Simulation summary

| formula | space group | method | result |
|---|---|---|---|
| Al3F18Gd2La | Immm | SevenNet-0 (machine-learned potential) | cell volume V (48 atoms) 822.0 Å³ |
| beta-Bi2O11Ti4 | - | DFT (r2SCAN) | unit cell volume 414.8 Å³; number of atoms in the cell 34; volume per atom 12.20 Å³ |
| AsLaNNi | P4/nmm | DFT (r2SCAN) | cell volume (Z = 2) 147.3 Å³ |
| CoNiPtSi3 | Pm | DFT (PBEsol) | unit cell volume 146.6 Å³; number of atoms in the cell 12; volume per atom 12.22 Å³ |
| O7ScSi2Y | C2 | DFT (PBEsol) | unit cell volume (Z = 2) 265.3 Å³ |
| AgMoSc2 | P4/mmm | DFT (r2SCAN) | unit cell volume 76.28 Å³; number of atoms in the cell 4; volume per atom 19.07 Å³ |
| CrSi2 | I4/mmm | optB88-vdW | unit cell volume 72.38 Å³; number of formula units Z 2 |
| GeHf2Sn | R3m | PET-OMat-S (machine-learned potential) | cell volume (hexagonal axes) 266.1 Å³; number of formula units Z 3; volume per atom 22.17 Å³ |
| YPdGe2 | P21/m | MACE-MPA-0 (machine-learned potential) | cell volume (Z = 2) 159.4 Å³ |
| CoMg2Zn3 | R-3m | DFT (r2SCAN) | unit cell volume (hexagonal axes) 266.9 Å³; number of formula units Z 3 |
| LiO4V2 | P2_1/m | SevenNet-l3i5 (machine-learned potential) | volume of the unit cell (Z = 2) 166.8 Å³ |
| C4MoZr3 | C2/m | PET-OMAD-S (machine-learned potential) | unit cell volume 190.9 Å³; number of formula units Z 2 |
| IrN3Sr3 | P6_3/m | PET-MAD-S 1.6 (machine-learned potential) | volume of the unit cell 269.6 Å³; number of formula units Z 2 |
| Al3GaO6 | R3 | DFT (r2SCAN) | unit cell volume (hexagonal axes) 263.1 Å³; number of atoms in the cell 30; volume per atom 8.770 Å³ |
| LaScB4C4 | P4/m | MACE-MPA-0 (machine-learned potential) | unit cell volume 102.8 Å³; number of atoms in the cell 10 |
| Cs2HfF6 | P-3m1 | r2SCAN-L | unit cell volume (Z = 1) 176.5 Å³; volume per atom 19.61 Å³ |